Computed values

Within r²SCAN, Ba3MgIr2O9 (P63/mmc) is found to have a total spin moment of 0.00 μB/formula unit.
Within r²SCAN, Co₈Fe₄GaSi₃ (#221) is found to have a magnetic moment per formula unit of 23.00 μB.
Heusler MnNi₂Sn (#225) was studied in r²SCAN, where its total magnetization per formula unit equals 4.43 μ_B.
AcGe (#63) was studied in r²SCAN, where its net moment equals 0.00 μB/formula unit.
Within PBEsol, BaFe₄O₇Yb (#82) (remark: 4f moments left out; another spin order may be lower) is found to have a magnetic moment per formula unit of 18.00 μB.
Within r²SCAN+U+rVV10, MnInBr3 (Pnma) is found to have a total magnetic moment of 0.00 μB per formula unit.
Within r²SCAN, rhombohedral quadruple perovskite HgMn₇O₁₂ (remark: another spin order may be lower) is found to have a total spin moment of 27.0 μB per formula unit.
CCrNV (#123) was studied in LAK (remark: doubtful; another spin order may be lower), where its total spin moment per formula unit equals 1.90 μB.
Within r²SCAN, BaO₇Rb₂Ta₂ (#139) is found to have a magnetic moment of 0.00 μB per formula unit.
Within r²SCAN, CoO₂ (#62) is found to have a total magnetization per formula unit of 0.00 μ_B.
Within r²SCAN, FeSc₅ (#12) is found to have a magnetic moment of 0.00 μB per formula unit.
AlTh (#63) was studied in r²SCAN (remark: the magnetic order is undecided), where its total magnetic moment equals 0.47 μB per formula unit.
Nb₂O₆Sn (#160) was studied in r²SCAN+rVV10, where its total spin moment equals 0.00 μB per formula unit.
Within HSE06, CaCoP₂Rh (#119) (remark: other calculations of this phase find no net moment) is found to have a magnetic moment of 1.38 μB/formula unit.
Within r²SCAN, NiO₃PScSr₂ (#129) is found to have a total magnetic moment of 0.00 μB/formula unit.
Within r²SCAN, Ti4VGaTe2 (I4/mcm) is found to have a net moment of 0.00 μB/formula unit.
Within r²SCAN, F₆RhRu (#149) is found to have a total spin moment per formula unit of 0.00 μB.
Within r²SCAN, Pt₇Sb (#225) is found to have a total magnetic moment of 0.00 μB per formula unit.
ReFeIr2 (P4/mmm) was studied in r²SCAN, where its total spin moment equals 0.00 μB/formula unit.
Os₂Pa₂Sn (#127) was studied in r²SCAN, where its total spin moment equals 0.00 μB per formula unit.
Ta4Ti3VFe4 (P2/m) was studied in r²SCAN (remark: doubtful; another spin order may be lower), where its total magnetic moment equals 4.55 μB/formula unit.
N₂NbTi (#129) was studied in r²SCAN, where its magnetic moment per formula unit equals 0.00 μB.
H₄Li₂Pd (#64) was studied in r²SCAN, where its net moment equals 0.00 μB/formula unit.
Within PBE, IrLuZn₂ (#225) is found to have a magnetic moment of 0.00 μB per formula unit.